{"compound": "ordered Mg2Ge0.5Si0.5", "space_group": "No. 123", "method": "r2SCAN", "low-frequency dielectric constant": 19.7}
{"compound": "Mg2MnF6", "space_group": "P-31m", "method": "HSE06", "theoretical electronic band gap [eV]": 6.19}
{"compound": "β-hafnium molybdate", "system": "O_i", "method": "r2SCAN with HSE06 band edges", "zero-phonon energy for electron capture at a centre of charge +2 [eV]": 2.43, "reorganization energy for electron capture by the q = +2 defect [eV]": 1.20, "⟨ħω⟩ (e⁻ capture, initial q = +2) [meV]": 43, "peak emission energy Eem for electron capture at charge +2 (if radiative) [eV]": 1.23, "luminescence band width at room temperature for capture of an electron by the defect with charge +2 [eV]": 0.65}
{"compound": "TaCrP", "space_group": "No. 129", "method": "r2SCAN", "5d orbital population per Ta atom (occupied states)": 4.2, "EF-referenced center of mass of the occupied Ta 5d partial DOS [eV]": -3.44, "3d orbital population per Cr atom (occupied states)": 5.3, "EF-referenced center of mass of the occupied Cr 3d partial DOS [eV]": -2.63, "3p orbital population per P atom (occupied states)": 3.6, "EF-referenced center of mass of the occupied P 3p partial DOS [eV]": -5.80}
{"compound": "molybdenum trifluoride (MoF3)", "space_group": "No. 221", "method": "r2SCAN+U", "hydrostatic pressure coefficient of the energy gap [meV/GPa]": 22.0, "theoretical band gap volume deformation potential [eV]": -2.24, "theoretical dE_g^dir/d ln V [eV]": -2.30, "relative change in magnetic moment per unit volumetric strain, (dM/M)/(dV/V)": 0.18, "bulk modulus B [GPa]": 102}
{"compound": "ordered Zn0.2Hg0.8Se", "space_group": "No. 119", "method": "PBEsol", "lowest zone-centre optic mode frequency (negative when imaginary) [cm-1]": 17.31}
{"compound": "Sr5CaTe6", "space_group": "No. 12", "method": "HSE06", "optical permittivity ε_opt": 5.40, "refraction index": 2.32, "birefringence": 0.001, "reflectance in the transparent region below the gap": 0.159, "electronic polarizability [Å³ per formula unit]": 61.6}
{"compound": "Li11Mg2Ga5Al6O24", "space_group": "No. 1", "system": "V_Ga^0", "method": "r2SCAN", "change in net magnetic moment per vacancy [μB]": 1}
{"compound": "CsCuFe2Cl8", "space_group": "No. 12", "method": "HSE06", "largest sphere-integrated Fe moment magnitude [μB]": 3.91, "largest sphere-integrated Cl moment magnitude [μB]": 0.15}
{"compound": "TiMo3N4", "space_group": "Pm-3m", "system": "(110) surface, ending in half a plane of Mo2N2 over TiMoN2", "method": "r2SCAN", "average surface stress (fxx + fyy)/2 (positive in tension) [N/m]": 4.5}
{"compound": "TaV2Al", "space_group": "P4/mmm", "method": "r2SCAN", "D(EF) [per eV per atom]": 0.25}
{"compound": "TbCo2Ge2", "space_group": "No. 139", "method": "r2SCAN", "elastic modulus c11 [GPa]": 213, "elastic modulus c12 [GPa]": 59.5, "elastic modulus c13 [GPa]": 90.7, "elastic modulus c33 [GPa]": 208, "elastic modulus c44 [GPa]": 82.2, "elastic modulus c66 [GPa]": 78.9}
{"compound": "Na3Ag5Br8", "space_group": "R-3m", "method": "r2SCAN+rVV10", "theoretical smallest valence-to-conduction band separation at the same k-point [eV]": 1.72}
{"compound": "Y4CrOS6", "space_group": "Pmn21", "method": "HSE06", "theoretical electronic band gap [eV]": 2.01}
{"compound": "Ga2Sn3Br8", "space_group": "No. 12", "method": "r2SCAN+rVV10", "distance between the nearest tin and bromine atoms [Å]": 2.79, "distance between the nearest gallium and bromine atoms [Å]": 2.86}
{"compound": "In2AlAs3", "space_group": "No. 119", "system": "As_i", "method": "r2SCAN+rVV10 with HSE06 band edges", "number of unpaired electrons in the +2 charge state": 1, "number of unpaired electrons in the +1 charge state": 0.00, "number of unpaired electrons in the 0 charge state": 1}
{"compound": "KTl5Br6", "space_group": "C2/m", "method": "r2SCAN+rVV10", "formation energy [eV atom⁻¹]": -1.10}
{"compound": "yttrium metaborate (YB3O6)", "space_group": "No. 72", "system": "Dy_Y, in the growth environment that most promotes this defect", "method": "r2SCAN with HSE06 band edges", "defect formation energy of the 0 charge state for EF at the valence band edge [eV]": 0.31}
{"compound": "KPuTe4", "space_group": "No. 125", "method": "r2SCAN+rVV10", "Bader partial charge averaged over K sites [e]": 0.80, "Bader partial charge averaged over Pu sites [e]": 1.56, "Bader partial charge averaged over Te sites [e]": -0.59}
{"compound": "CaIrZn", "space_group": "No. 74", "method": "r2SCAN", "Bader partial charge averaged over Ca sites [e]": 1.32, "Bader partial charge averaged over Ir sites [e]": -1.31, "Bader partial charge averaged over Zn sites [e]": -0.01}
{"compound": "Ta2NbRh", "space_group": "No. 123", "method": "r2SCAN", "free-carrier plasma frequency [eV]": 5.13, "root-mean-square Fermi velocity [×10⁵ m/s]": 4.48, "resistivity–mean free path product (ρλ) [×10⁻¹⁶ Ω m²]": 9.35, "smallest principal plasma frequency [eV]": 4.23, "maximum plasma frequency [eV]": 5.53, "product of resistivity and electron mean free path along the most favourable axis [×10⁻¹⁶ Ω m²]": 8.12}
{"compound": "Nb2Ir2InSb", "space_group": "No. 122", "system": "calculated at 600 K", "method": "r2SCAN", "50% thermal conductivity accumulation frequency at 100 nm grain size [cm-1]": 77, "90% thermal conductivity accumulation frequency at 100 nm grain size [cm-1]": 170}
{"compound": "ordered Ge0.875Si0.125C", "space_group": "No. 160", "method": "MS0", "remark": "doubtful: it includes the strain energy of another functional's geometry", "formation energy [eV atom⁻¹]": 0.82}
{"compound": "Y4O4S3", "space_group": "Amm2", "system": "holes", "method": "HSE06 + SOC", "Seebeck coefficient at room temperature and a carrier concentration of 1e+18 cm⁻³ [uV/K]": 514, "Seebeck coefficient at room temperature and a carrier concentration of 1e+19 cm⁻³ [uV/K]": 318, "Seebeck coefficient at room temperature and a carrier concentration of 1e+20 cm⁻³ [uV/K]": 143, "Seebeck coefficient at room temperature and a carrier concentration of 1e+21 cm⁻³ [uV/K]": 31}